When Al5Ti (space group No. 164) is calculated with PET-MAD-S 1.6 (machine-learned potential), the unit cell volume (Z = 2) is 194.1 Å³.
When Sn2GeTe3 (space group P-3m1) is calculated with DFT (PBEsol), the volume of the unit cell (Z = 1) is 175.5 Å³.
When K3SeTaTe3 (space group No. 160) is calculated with DFT (PBEsol), the unit cell volume (hexagonal axes) is 870.5 Å³ and the number of formula units Z is 3.
When Ge3Ti4W (space group No. 140) is calculated with r2SCAN meta-GGA, the unit cell volume (32 atoms) is 502.4 Å³ and the volume per atom is 15.70 Å³.
We ran PET-OMat-S (machine-learned potential) on Bi3In4P (space group No. 215) and found that its cell volume (8 atoms) is 291.7 Å³.
We ran r2SCAN meta-GGA on Ge2MgN4Sn (space group No. 8) and found that its volume of the conventional unit cell (16 atoms) is 215.0 Å³.
When LiNaS3 (space group No. 36) is calculated with DFT (PBEsol), the volume of the conventional unit cell (20 atoms) is 391.4 Å³.
We ran r2SCAN meta-GGA on O6RhWY (space group No. 14) and found that its unit cell volume is 423.7 Å³, its number of formula units Z is 4 and its volume per atom is 11.77 Å³.
When Cu4MgZr (space group No. 216) is calculated with HSE06 hybrid DFT, the cell volume V (24 atoms) is 353.1 Å³ and the volume per atom is 14.71 Å³.
We ran r2SCAN meta-GGA on AgF3Ge (space group No. 62) and found that its volume of the unit cell (Z = 4) is 330.2 Å³.
When C2Ge3Pb3 (space group No. 8) is calculated with BLYP (remark: doubtful: it relaxed to a cell whose proportions differ from the given one's by over 8%), the unit-cell volume is 423.4 Å³ and the number of formula units Z is 2.
We ran r2SCAN meta-GGA on BGaP2 (space group No. 160) and found that its unit cell volume (hexagonal axes) is 190.1 Å³ and its number of atoms in the cell is 12.
When In3ScZr2 (space group No. 65) is calculated with DFT (PBEsol), the volume of the unit cell is 255.4 Å³ and the number of formula units Z is 2.
We ran MS-PBEl on Hf2Se (space group No. 194) and found that its volume of the unit cell is 123.8 Å³ and its number of atoms in the cell is 6.
We ran WC on HfMoN2 (space group No. 187) and found that its unit cell volume (4 atoms) is 42.71 Å³.
We ran r2SCAN meta-GGA on Al2GaZn5 (space group No. 71) and found that its unit-cell volume is 253.8 Å³, its number of formula units Z is 2 and its volume per atom is 15.86 Å³.